DFT results

Within r2SCAN+rVV10, Sb-121 Mossbauer data on AgSbCl6 (P4_2/m, no. 84) is found to have a Sb Mössbauer shift δ (w.r.t. InSb) of 4.37 mm/s, an eQV_zz(Sb) of 1.35 mm/s, a principal EFG component Vzz at the Sb site of -3.07 ×10²¹ V/m² and a quadrupole asymmetry parameter for antimony of 0.07.
ordered Pb3HgTe0.5S0.5Se3 (I4mm, no. 107) was studied in SevenNet-0 (machine-learned potential), where its lowest zone-centre optic mode frequency (negative when imaginary) equals -53.38 1/cm.
InZnLa14 (P4/mmm, no. 123) was studied in DFT (r2SCAN), where its n(La 5d) per atom summed over filled states equals 2.3, its band center ε_5d − EF of occupied La states equals -0.92 eV, its n(La 4f) per atom summed over filled states equals 0.1, its band center ε_4f − EF of occupied La states equals -0.61 eV, its n(Zn 3d) per atom summed over filled states equals 10 and its band center ε_3d − EF of occupied Zn states equals -6.66 eV.
Ag2PtNiO4 (P2/m, no. 10) (-1.5% axial strain in the [010] direction) was studied in DFT (r2SCAN), where its volume equals 12.7 Å³ per atom.